| Compound | Symmetry | Functional | Result |
|---|---|---|---|
| ortho-II YBCO6.5 | - | r2SCAN meta-GGA | volume of the unit cell 348.0 Å³; number of formula units Z 1 |
| AgAu₃O₂ | R3̄m, No. 166 | DFT (PBEsol) | unit cell volume (hexagonal axes, Z = 3) 310.6 Å³ |
| TiZrC2 | R-3m | SevenNet-l3i5 (machine-learned potential) | unit-cell volume (hexagonal axes) 140.3 Å³; number of atoms in the cell 12 |
| Sn₂Ge₇Si | Imm2, No. 44 | optPBE-vdW | unit cell volume (20 atoms) 521.3 Å³; volume per atom 26.06 Å³ |
| NbVCo2Sb2 | P-4m2 | DFT (PBEsol) | unit cell volume (6 atoms) 99.87 Å³; volume per atom 16.65 Å³ |
| RuRh₄ | R3̄m, No. 166 | r2SCAN+SOC | volume of the conventional unit cell (hexagonal axes, 15 atoms) 205.2 Å³; volume per atom 13.68 Å³ |
| zinc germanium nitride | R3̄m, No. 166 | DFT-LDA | volume of the conventional unit cell (hexagonal axes) 110.8 Å³; number of atoms in the cell 12; volume per atom 9.234 Å³ |
| Lu2SbBi | R-3m | DFT (PBEsol) | unit-cell volume (hexagonal axes, Z = 3) 334.3 Å³ |
| Zr₂NbTaN₄ | Pmm2, No. 25 | r2SCAN+rVV10 | volume of the unit cell 90.58 Å³; number of formula units Z 1 |
| B₂AsBi | R3m, No. 160 | r2SCAN+SOC | conventional cell volume (hexagonal axes, Z = 6) 409.1 Å³ |
| Mg₂La₂Sb₂As | I4/mmm, No. 139 | DFT-LDA | cell volume V (Z = 2) 384.3 Å³ |
| Hg₃STe₂ | Cmc2₁, No. 36 | Stillinger-Weber (force field) | cell volume 732.2 Å³; number of formula units Z 4 |